{"formula": "Sr4As3", "sg": "I-43d", "xc": "r2SCAN+rVV10", "principal EFG component V_zz at the Sr site [×10²¹ V/m²]": -2.51, "Sr quadrupolar asymmetry parameter η_Q": 0.00, "Sr quadrupolar coupling constant C_Q (absolute value) [MHz]": 18.5, "highest nuclear quadrupole resonance frequency of strontium [MHz]": 3.08, "principal EFG component V_zz at the As site [×10²¹ V/m²]": 3.77, "As quadrupolar asymmetry parameter η_Q": 0.00}
{"formula": "PuZrN2Te", "sg": "P21/m", "xc": "DFT (r2SCAN)", "principal EFG component V_zz at the Zr site [×10²¹ V/m²]": 10.8, "Zr quadrupolar asymmetry parameter η_Q": 0.51, "Zr quadrupolar coupling constant C_Q (absolute value) [MHz]": 45.9, "highest nuclear quadrupole resonance frequency of zirconium [MHz]": 13.2, "principal EFG component V_zz at the Te site [×10²¹ V/m²]": 3.05, "Te quadrupolar asymmetry parameter η_Q": 0.85}
{"formula": "Ba6NiAu3", "sg": "P21/c", "xc": "DFT (r2SCAN)", "principal EFG component V_zz at the Ni site [×10²¹ V/m²]": 1.41, "Ni quadrupolar asymmetry parameter η_Q": 0.64, "Ni quadrupolar coupling constant C_Q (absolute value) [MHz]": 5.51, "highest nuclear quadrupole resonance frequency of nickel [MHz]": 2.94}
{"formula": "Sr6IrGa", "sg": "Amm2", "xc": "DFT (r2SCAN)", "principal EFG component V_zz at the Ga site [×10²¹ V/m²]": 8.42, "Ga quadrupolar asymmetry parameter η_Q": 0.87, "Ga quadrupolar coupling constant C_Q (absolute value) [MHz]": 34.8, "highest nuclear quadrupole resonance frequency of gallium [MHz]": 19.5}
{"formula": "V4Cr2Mn3", "sg": "P-3m1", "xc": "DFT (r2SCAN)", "principal EFG component V_zz at the Cr site [×10²¹ V/m²]": 0.14, "Cr quadrupolar asymmetry parameter η_Q": 0.00, "Cr quadrupolar coupling constant C_Q (absolute value) [MHz]": 0.494, "highest nuclear quadrupole resonance frequency of chromium [MHz]": 0.247}
{"formula": "La3Si2O8F", "sg": "C2/c", "xc": "DFT (r2SCAN)", "principal EFG component V_zz at the Si site [×10²¹ V/m²]": -0.99, "Si quadrupolar asymmetry parameter η_Q": 0.21, "principal EFG component V_zz at the F site [×10²¹ V/m²]": -2.08, "F quadrupolar asymmetry parameter η_Q": 0.56}
{"formula": "La2NiGeN", "sg": "P21/m", "xc": "DFT (r2SCAN)", "principal EFG component V_zz at the Ni site [×10²¹ V/m²]": -3.90, "Ni quadrupolar asymmetry parameter η_Q": 0.62, "Ni quadrupolar coupling constant C_Q (absolute value) [MHz]": 15.3, "highest nuclear quadrupole resonance frequency of nickel [MHz]": 8.10, "principal EFG component V_zz at the Ge site [×10²¹ V/m²]": -6.17, "Ge quadrupolar asymmetry parameter η_Q": 0.38}
{"formula": "Ti5NbSb2", "sg": "P-4m2", "xc": "DFT (r2SCAN)", "principal EFG component V_zz at the Nb site [×10²¹ V/m²]": 2.88, "Nb quadrupolar asymmetry parameter η_Q": 0.00, "Nb quadrupolar coupling constant C_Q (absolute value) [MHz]": 22.3, "highest nuclear quadrupole resonance frequency of niobium [MHz]": 3.72, "principal EFG component V_zz at the Sb site [×10²¹ V/m²]": 0.71, "Sb quadrupolar asymmetry parameter η_Q": 0.89}
{"formula": "K2PbCuCl6", "sg": "P21/c", "xc": "r2SCAN+U+rVV10", "principal EFG component V_zz at the Cu site [×10²¹ V/m²]": 18.3, "Cu quadrupolar asymmetry parameter η_Q": 0.42, "Cu quadrupolar coupling constant C_Q (absolute value) [MHz]": 97.4, "highest nuclear quadrupole resonance frequency of copper [MHz]": 50.1}
{"formula": "Ti4ZnGaC2", "sg": "P-6m2", "xc": "DFT (r2SCAN)", "principal EFG component V_zz at the Zn site [×10²¹ V/m²]": -11.1, "Zn quadrupolar asymmetry parameter η_Q": 0.00, "Zn quadrupolar coupling constant C_Q (absolute value) [MHz]": 32.8, "highest nuclear quadrupole resonance frequency of zinc [MHz]": 9.85, "principal EFG component V_zz at the Ga site [×10²¹ V/m²]": -15.6, "Ga quadrupolar asymmetry parameter η_Q": 0.00}
{"formula": "PdCu3Al2", "sg": "Fddd", "xc": "DFT (r2SCAN)", "principal EFG component V_zz at the Pd site [×10²¹ V/m²]": 4.39, "Pd quadrupolar asymmetry parameter η_Q": 0.34, "Pd quadrupolar coupling constant C_Q (absolute value) [MHz]": 70.0, "highest nuclear quadrupole resonance frequency of palladium [MHz]": 20.6, "principal EFG component V_zz at the Al site [×10²¹ V/m²]": -0.40, "Al quadrupolar asymmetry parameter η_Q": 0.99}
{"formula": "CrV2O4", "sg": "I41/a", "xc": "r2SCAN+U", "principal EFG component V_zz at the Cr site [×10²¹ V/m²]": -3.65, "Cr quadrupolar asymmetry parameter η_Q": 0.00, "Cr quadrupolar coupling constant C_Q (absolute value) [MHz]": 13.3, "highest nuclear quadrupole resonance frequency of chromium [MHz]": 6.63, "principal EFG component V_zz at the V site [×10²¹ V/m²]": -6.43, "V quadrupolar asymmetry parameter η_Q": 0.48}
{"formula": "C6H8Cl2CuN2", "sg": "C2/m", "xc": "r2SCAN+rVV10", "principal EFG component V_zz at the N site [×10²¹ V/m²]": -6.16, "N quadrupolar asymmetry parameter η_Q": 0.37, "N quadrupolar coupling constant C_Q (absolute value) [MHz]": 3.04, "highest nuclear quadrupole resonance frequency of nitrogen [MHz]": 2.57, "principal EFG component V_zz at the Cu site [×10²¹ V/m²]": -10.4, "Cu quadrupolar asymmetry parameter η_Q": 0.32}
{"formula": "Y3PtAl3Sn2", "sg": "P-62m", "xc": "DFT (r2SCAN)", "principal EFG component V_zz at the Sn site [×10²¹ V/m²]": -17.7, "Sn quadrupolar asymmetry parameter η_Q": 0.00}
{"formula": "NaIr4P12", "sg": "Im-3", "xc": "DFT (r2SCAN)", "principal EFG component V_zz at the Na site [×10²¹ V/m²]": 0.00, "principal EFG component V_zz at the P site [×10²¹ V/m²]": -5.61, "P quadrupolar asymmetry parameter η_Q": 0.60}
{"formula": "Sr2CrO4", "sg": "Pna21", "xc": "r2SCAN+U", "principal EFG component V_zz at the Cr site [×10²¹ V/m²]": 2.18, "Cr quadrupolar asymmetry parameter η_Q": 0.67, "Cr quadrupolar coupling constant C_Q (absolute value) [MHz]": 7.92, "highest nuclear quadrupole resonance frequency of chromium [MHz]": 4.25}
{"formula": "HfZr2Ga9", "sg": "P4/mmm", "xc": "DFT (r2SCAN)", "principal EFG component V_zz at the Zr site [×10²¹ V/m²]": 0.50, "Zr quadrupolar asymmetry parameter η_Q": 0.00, "Zr quadrupolar coupling constant C_Q (absolute value) [MHz]": 2.11, "highest nuclear quadrupole resonance frequency of zirconium [MHz]": 0.633}
{"formula": "YRu2P2", "sg": "I4/mmm", "xc": "DFT (r2SCAN)", "principal EFG component V_zz at the Y site [×10²¹ V/m²]": -3.94, "Y quadrupolar asymmetry parameter η_Q": 0.00, "principal EFG component V_zz at the Ru site [×10²¹ V/m²]": 0.31, "Ru quadrupolar asymmetry parameter η_Q": 0.00, "Ru quadrupolar coupling constant C_Q (absolute value) [MHz]": 3.44, "highest nuclear quadrupole resonance frequency of ruthenium [MHz]": 1.03}
{"formula": "YZrAu2", "sg": "Amm2", "xc": "DFT (r2SCAN)", "principal EFG component V_zz at the Y site [×10²¹ V/m²]": 3.71, "Y quadrupolar asymmetry parameter η_Q": 0.02, "Zr quadrupolar asymmetry parameter η_Q": 0.85}
{"formula": "AgGaSnS4", "sg": "I-4", "xc": "r2SCAN+rVV10", "principal EFG component V_zz at the Ag site [×10²¹ V/m²]": 3.34, "Ag quadrupolar asymmetry parameter η_Q": 0.00, "principal EFG component V_zz at the Ga site [×10²¹ V/m²]": 2.29, "Ga quadrupolar asymmetry parameter η_Q": 0.00, "Ga quadrupolar coupling constant C_Q (absolute value) [MHz]": 9.47, "highest nuclear quadrupole resonance frequency of gallium [MHz]": 4.73}
{"formula": "KPbGeBr5", "sg": "C2/c", "xc": "r2SCAN+rVV10", "principal EFG component V_zz at the Ge site [×10²¹ V/m²]": -5.11, "Ge quadrupolar asymmetry parameter η_Q": 0.35, "Ge quadrupolar coupling constant C_Q (absolute value) [MHz]": 24.2, "highest nuclear quadrupole resonance frequency of germanium [MHz]": 3.99}
{"formula": "La3In", "sg": "P63/mmc", "xc": "DFT (r2SCAN)", "principal EFG component V_zz at the La site [×10²¹ V/m²]": -6.40, "La quadrupolar asymmetry parameter η_Q": 0.71, "La quadrupolar coupling constant C_Q (absolute value) [MHz]": 31.9, "highest nuclear quadrupole resonance frequency of lanthanum [MHz]": 6.47, "principal EFG component V_zz at the In site [×10²¹ V/m²]": -1.45, "In quadrupolar asymmetry parameter η_Q": 0.00}
{"formula": "NaSbCl2F4", "sg": "P42/m", "xc": "DFT (r2SCAN)", "principal EFG component V_zz at the Na site [×10²¹ V/m²]": 0.55, "Na quadrupolar asymmetry parameter η_Q": 0.00, "Na quadrupolar coupling constant C_Q (absolute value) [MHz]": 1.39, "highest nuclear quadrupole resonance frequency of sodium [MHz]": 0.693, "principal EFG component V_zz at the Sb site [×10²¹ V/m²]": -7.06, "Sb quadrupolar asymmetry parameter η_Q": 0.12}
{"formula": "HfCoSi", "sg": "P4/nmm", "xc": "DFT (r2SCAN)", "principal EFG component V_zz at the Hf site [×10²¹ V/m²]": -9.29, "Hf quadrupolar asymmetry parameter η_Q": 0.00, "Hf quadrupolar coupling constant C_Q (absolute value) [MHz]": 757, "highest nuclear quadrupole resonance frequency of hafnium [MHz]": 162, "principal EFG component V_zz at the Co site [×10²¹ V/m²]": -2.54, "Co quadrupolar asymmetry parameter η_Q": 0.00}